Calculated properties

Within r2SCAN with HSE06 band edges, Cd at the Ag position in LiAg₂PS₄ (space group I4̄2m) (in the growth limit that most favours this defect) is found to have a formation energy at the VBM for charge state +1 of -0.40 eV and a formation energy at the VBM for charge state -1 of 3.60 eV.
Within r2SCAN with HSE06 band edges, a Cd vacancy in CdGaPS (space group R3m) (in the growth limit that most favours this defect) (remark: further charges may be stable) is found to have a formation energy at the VBM for charge state +4 of 3.12 eV, a formation energy at the VBM for charge state +3 of 2.78 eV, a formation energy at the VBM for charge state +2 of 2.36 eV, a formation energy at the VBM for charge state +1 of 2.33 eV, a formation energy at the VBM for charge state 0 of 2.59 eV and a formation energy at the VBM for charge state -1 of 2.68 eV.